According to DFT (r2SCAN), Na₃BiO₃ (sodium bismuth oxide) (I4̄3m) has a formation energy from the elements of -1.6 eV/atom.

In experiments on SiO2 (amorphous), the electron mass is 0.5 m_e (film, tunnelling effective mass, thermally grown thin oxide, Fowler-Nordheim tunnelling). According to DFT (r2SCAN), keatite (silicon(IV) oxide) (P4₃2₁2) (under +2.4% shear between [001] and [110]) has a CBM effective mass of 0.53 m_e.

At the hybrid DFT (HSE06) level, a V_{In} center in ScInSe₂ (scandium indium selenide) (R3m) shows an acceptor ionization energy (0/-) of 0.00 eV and an Ec − ε(0/-) of 0.40 eV.

At the r2SCAN+rVV10 level, BN(0001) [P6₃/mmc] grown on Ga₂O₃(100) [C2/m] shows a W_sep of 0.389 J/m^2, a shortest nearest-neighbour distance across the interface of 2.99 angstrom and an interface dipole potential of -0.283 eV.

According to hybrid DFT (HSE06), NaZr₂AsTe₂ (R3̄m) has a lowest optical-branch frequency at the BZ center (negative for an imaginary mode) of 77.38 cm-1.

At the r2SCAN+rVV10 with HSE06 band edges level, monolayer PtSe2 on Ir(111) (remark: this method failed a lab check: a barrier's change between two contacts, against spectra) shows an electron Schottky barrier of 1.144 eV and a hole Schottky barrier of 0.597 eV.

According to DFT (r2SCAN), ZnPuF₅ (zinc plutonium fluoride) (C2/c) has a distance to the convex hull of 97 meV atom⁻¹, an E_coh of 4.71 eV/atom, a ρ_calc of 6.09 g/cm^3 and a formation enthalpy with spin-orbit coupling of -3.388 eV/atom.

At the DFT (r2SCAN) level, the V-Cr-Al compound V₁₂CrAl₃ (Pmmm) shows a volume magnetization μ0M of 0.22 T and a spin polarization at EF of -10 %.

At the r2SCAN+rVV10 level, barium hexathiodiphosphate(IV) (P2₁/c) (T = 600 K) shows a frequency ω at which the normalized cumulative κL reaches 50% of 28 cm-1 and a frequency ω at which the normalized cumulative κL reaches 90% of 66 cm-1.

According to DFT (r2SCAN), HfMn2C2 (P-3m1) has a ρ_calc of 9.73 g/cm^3, a decomposition energy ΔEd (compound minus competing phases) of 116 meV atom⁻¹, an E_coh of 5.97 eV/atom and an electronic DOS g(EF) of 0.36 per eV per atom.

According to TPSS, the W-Ru-Al compound WRu₅Al₄ (P4/mmm) has an average volume per atom of 14 A^3/atom.

According to DFT-LDA, YWN₃ (yttrium tungsten nitride) (P2₁/m) has an average volume per atom of 15 A^3/atom.

At the r2SCAN+rVV10 with HSE06 band edges level, AgScO₂(0001) [R3̄m] covered by MoTe₂(0001) [P6₃/mmc] shows a valence band offset Ev(MoTe₂) − Ev(AgScO₂) of -0.237 eV and a conduction band offset Ec(MoTe₂) − Ec(AgScO₂) of -2.55 eV.

According to r2SCAN+rVV10, K₂PbI₂F₂ (I4/mmm) has a mh* (ab plane) of 0.86 m_e.

At the DFT (r2SCAN) level, Sc₆C₂NSe₃ (C2/m) shows a free-carrier plasma energy without interband screening of 3.11 eV, an unscreened plasma energy (minimum over polarisation directions) of 2.48 eV, a lowest-energy plasmon of 1.04 eV, a transparency window width above the plasmon energy of 0.59 eV, a solar absorptance of an opaque sample of 65 % and a light transmittance τv of a 10 nm layer of 41 %.

At the DFT (r2SCAN) level, ordered Hf₀.₅Zr₀.₅W₂ (F4̄3m) shows a free-carrier plasma energy without interband screening of 4.60 eV, a solar absorptance of an opaque sample of 42 %, a light transmittance τv of a 10 nm layer of 12 % and an avg. Im ε_inter for λ from 800 to 2500 nm of 26.

At the DFT (r2SCAN) level, Hg2RhF8 (P-1) shows a TCW of 3.2 K.

At the hybrid DFT (HSE06) level, Mg₂UO₂(PO₄)₂ (C2/m) shows a calculated smallest valence-to-conduction band separation at the same k-point of 3.88 eV, a calculated energy gap including spin-orbit interaction of 3.68 eV and a calculated Eg^dir (with SOC) of 3.69 eV.

According to r2SCAN+D4, Ta2PtS7 (C2/m) has a magnetization M of 0.0 μB per atom.

According to DFT (r2SCAN), Sn₃Ge₂Pb (I4̄m2) (remark: without LO-TO splitting) has a highest-frequency Γ mode without LO–TO splitting of 214 cm-1.

At the DFT (r2SCAN) level, Mg2HfO4 (C2/m) shows an electron Fröhlich parameter αe of 2.45, an electron polaron stabilization energy of 181 meV, a conduction-band polaron mass of 0.93 m_e, a Fröhlich coupling constant α for holes of 3.70, an Eb (hole polaron) of 275 meV and a mean longitudinal optical phonon energy of 71 meV.

At the hybrid DFT (HSE06) level, Ba₂InO₃I (P4/nmm) shows a calculated electronic band gap of a single layer of 3.20 eV.

At the DFT (r2SCAN) level, Mg₃PN (Pnma) shows an occupation n_3p per P atom of 5.0, a centre of gravity of the occupied P 3p states with respect to the top of the valence band of -2.07 eV, an occupation n_2p per N atom of 5.1 and a centre of gravity of the occupied N 2p states with respect to the top of the valence band of -2.71 eV.

According to DFT-LDA, the La-Zr-Mn compound LaZrMn₄ (F4̄3m) (1/1 SL) (remark: doubtful) has an average volume per atom of 14 A^3/atom.

At the rev-vdW-DF2 level, ordered Ti₀.₂₅Zr₀.₇₅SSe (P3m1) (-1% axial strain in the [11̄00] direction) shows an average volume per atom of 23 A^3/atom.

At the DFT (r2SCAN) level, Fe₃Co₄Si (iron cobalt silicide) (I4/mmm) shows a formation energy from the elements of -0.3 eV/atom.

According to a dielectric-dependent hybrid+SOC, the junction between SrZrO₃ and SrHfO₃ (substrate: SrHfO₃(001)) has a valence band offset Ev(SrZrO₃) − Ev(SrHfO₃) of -0.0159 eV, a calculated energy gap of SrZrO₃ of 5.92 eV and a calculated energy gap of SrHfO₃ of 6.44 eV.

At the DFT (r2SCAN) level, TaNi (R-3m) shows a ρ_calc of 14.26 g/cm^3, a decomposition energy ΔEd (compound minus competing phases) of 28 meV atom⁻¹, an E_coh of 6.56 eV/atom and an electronic DOS g(EF) of 0.80 per eV per atom.

At the DFT (r2SCAN) level, K₃NaNp₂O₉ (potassium sodium neptunium oxide) (P3̄m1) shows an Eg (r2SCAN, no SOC) of 1.16 eV.

According to WC, Sr2ZnSe2F2 (P-4m2) has a CBM effective mass of 0.26 m_e.

According to DFT (r2SCAN), a (011) slab of Cs-Tl compound CsTl (Fddd) (top layer Cs, then Cs and Cs) has an outward relaxation of surface Cs atoms relative to the slab center of -0.06 angstrom.

At the DFT (r2SCAN) level, KIO4 (I41/a) shows an elastic constant C11 of 42.4 GPa, an elastic constant C12 of 20.5 GPa, an elastic constant C13 of 16.7 GPa, an elastic constant C33 of 41.8 GPa, an elastic constant C44 of 15.9 GPa and an elastic constant C66 of 18.3 GPa.